Computed values

[r2SCAN meta-GGA] TbCo2Si2 (space group I4/mmm): bulk modulus = 158 GPa